DFT results

compound & space group & theory & volume-normalised absorption cross-section of a small spherical particle in water over 400–700 nm [μm²/μm³] & volume-normalised absorption cross-section of a small spherical particle in water over 700–1350 nm [μm²/μm³] \\
\hline
Ga3Se4 & P-43m & r²SCAN+rVV10 & 2.0 & 24 \\
Sc3Cu4Ge4 & Immm & r2SCAN & 11 & 4.9 \\
Y8AuSe4S3 & R-3m & r2SCAN & 36 & 9.6 \\
CaLaY2Sb4 & P2/m & r²SCAN+rVV10 & 14 & 9.7 \\
YMgGa4 & P-6m2 & r2SCAN & 9.9 & 2.9 \\
Ca2Au3Sb & Pmm2 & r2SCAN & 20 & 9.0 \\
BaRhBiSb & P4/nmm & r²SCAN+rVV10 & 26 & 5.4 \\
YWMnSi2 & I-4m2 & r2SCAN & 13 & 4.9 \\
SrMg2Ag2 & I4/mmm & r2SCAN & 37 & 2.4 \\
Ti2Ta4Nb5 & P-1 & r2SCAN & 16 & 3.6 \\
TaAgAl2 & P4/mmm & r2SCAN & 13 & 7.6 \\
Mg6PdIn & P4/mmm & r2SCAN & 11 & 2.4 \\
MgHfIr2 & P4/mmm & r2SCAN & 18 & 4.5 \\
LaZn3 & R-3m & r2SCAN & 15 & 4.1 \\
TbIr2B2 & Fddd & r2SCAN & 12 & 11 \\
ordered In3.75Ga0.25Bi & P4/mmm & r²SCAN+rVV10 & 6.0 & 1.4 \\